DFT results

Formula  Method  Remark  Electron barrier [eV]  Hole barrier [eV]  measured
cubic Ag(110)/cubic ZrO$_{2}$(110) interface  r2SCAN+rVV10 with HSE06 band edges  this method failed a lab check: a barrier's change between two metals on one substrate  1.70  3.30  -
Fd-3m YPt2(100) on Fm-3m CaO(100)  r2SCAN+rVV10 with HSE06 band edges  this method failed a lab check: a barrier's change between two metals on one substrate  2.05  3.27  -
trigonal NiTe$_{2}$(0001)/hexagonal MoSe$_{2}$(0001) interface  r2SCAN+rVV10 with HSE06 band edges  this method failed a lab check: a barrier's change between two metals on one substrate  0.67  0.73  -
YSi in contact with AlGaAs$_{2}$(110)  r2SCAN with HSE06 band edges  this method failed a lab check: a barrier's change between two contacts on one III–V crystal; this method failed a lab check: a barrier's change between two nitrides or other such compounds on Si or Ge  0.86  0.88  -
ZrSe$_{2}$ monolayer supported on TiSe$_{2}$  r2SCAN+rVV10 with HSE06 band edges  this method failed a lab check: a barrier's change between two contacts, against spectra  0.520  0.523  -
hexagonal TaB$_{2}$(10$\bar{1}$2)/tetragonal CaHI(001) interface  r2SCAN+rVV10 with HSE06 band edges  this method failed a lab check: a barrier's change between two metals on one substrate  0.74  3.18  -
Er on 4H-SiC(0001)  r2SCAN with HSE06 band edges  this method failed its lab check; 4f levels left out  0.96  2.18  Er on SiC (6H): Schottky barrier for electrons = 1.2 eV (single crystal, (0001) face, 298 K, n-type, Si-face, XPS)
tetragonal MnPt(110)/trigonal Si$_{3}$N$_{4}$(10$\bar{1}$0) interface  r2SCAN+rVV10 with HSE06 band edges  this method failed a lab check: a barrier's change between two metals on one substrate  4.10  2.05  -